r2SCAN predicts that BaRh$_{2}$Si$_{2}$ (barium rhodium silicide) (P2$_{1}$/c) has a hull distance of 0.0 meV/atom, a cohesive energy of 5.41 eV/atom, a N(E$_{F}$) of 0.32 per eV per atom, a bare electronic specific heat coefficient γ of 3.80 mJ/(mol K²) and a crystal density of 6.49 g/cc.
r2SCAN predicts that Ba3Mg4Ag4 (Immm) has a hull distance of 18 meV/atom, a cohesive energy of 2.42 eV/atom, a N(E$_{F}$) of 0.55 per eV per atom, a bare electronic specific heat coefficient γ of 14.4 mJ/(mol K²) and a crystal density of 4.95 g/cc.